compound & space group & case & method & result \\
\hline
ordered InP$_{0.2}$As$_{0.4}$Sb$_{0.4}$ & Imm2 & +1.2% shear, axes [100] and [001] & PET-MAD-S 1.6 (machine-learned potential) & strain energy per atom 0.457 meV atom⁻¹; tangential stress 0.388 GPa \\
TaPd$_{2}$Al & P4/mmm & +2% (001) biaxial strain, out-of-plane dimension fixed & PET-OMat-S (machine-learned potential) & strain energy per atom 14.17 meV atom⁻¹; mean in-plane stress (negative in compression) 6.997 GPa \\
In$_{5}$AlP$_{4}$As$_{2}$ & P3m1 & (0001)-plane biaxial strain: +1.6% & DFT-PBEsol & strain energy per atom 5.486 meV atom⁻¹; mean in-plane stress (negative in compression) 2.116 GPa \\
pyrite-type PdSe$_{2}$ & - & uniaxial strain ε = +1% along [010] & TM & strain energy per atom 0.109 meV atom⁻¹; σ$_{uniaxial}$ (tensile > 0) 0.209 GPa \\
NaLuPo2 & R-3m & +2.4% uniaxial strain along [11-20] & DFT-PBEsol & strain energy per atom 2.733 meV atom⁻¹; σ$_{uniaxial}$ (tensile > 0) 1.131 GPa \\
In$_{4}$NPAs$_{2}$ & R3m & uniaxial strain ε = -1% along [1-100] & GFN1-xTB (tight binding) & strain energy per atom 0.425 meV atom⁻¹; σ$_{uniaxial}$ (tensile > 0) -0.492 GPa \\
thortveitite-type Sc$_{2}$Ge$_{2}$O$_{7}$ & - & +1.5% (100) biaxial strain, out-of-plane dimension fixed & rigid-ion Morse (force field) & strain energy per atom 6.497 meV atom⁻¹; mean in-plane stress (negative in compression) 5.310 GPa \\
TlHF$_{2}$ & R-3m & uniaxial strain ε = -1% along [0001] & DFT-PBEsol & strain energy per atom 0.093 meV atom⁻¹; σ$_{uniaxial}$ (tensile > 0) -0.150 GPa \\
Be$_{2}$C$_{3}$ & Pnnm & uniaxial strain ε = +2.4% along [010] & DFT (r2SCAN) & strain energy per atom 2.997 meV atom⁻¹; σ$_{uniaxial}$ (tensile > 0) 4.796 GPa \\
AuInS2 & R-3m & +2% uniaxial strain along [0001], other dimensions held & DFT (r2SCAN) & strain energy per atom 7.157 meV atom⁻¹; σ$_{uniaxial}$ (tensile > 0) 4.757 GPa \\
BaPd$_{2}$Ga & R-3m & (0001)-plane biaxial strain: -0.5% & MACE-MPA-0 (machine-learned potential) & strain energy per atom 0.468 meV atom⁻¹; mean in-plane stress (negative in compression) -0.620 GPa \\
KAuSe$_{2}$ & P4/mbm & (100)-plane biaxial strain: -2% & DFT (r2SCAN) & strain energy per atom 4.787 meV atom⁻¹; mean in-plane stress (negative in compression) -1.398 GPa \\